Simulation summary

Task: estimate the r²SCAN result for tetragonal Si1 Ta1 V1 in P4/nmm.
Answer: unit cell volume 92.72 Å³, number of atoms in the cell 6 and volume per atom 15.45 Å³

Task: estimate the rev-vdW-DF2 result for orthorhombic Au1 Sb2 Sn1 in Cmmm.
Answer: unit cell volume 218.5 Å³ and number of atoms in the cell 8

Task: estimate the SevenNet-l3i5 (machine-learned potential) result for tetragonal Fe3 Ti2 Zr1 in P4/mmm.
Answer: unit cell volume 83.50 Å³ and number of formula units Z 1

Q: What does GGA-PBE give for cubic Cu1 Y2 Zn1 in Fm-3m?
A: The unit cell volume is 352.0 Å³ and the number of atoms in the cell is 16.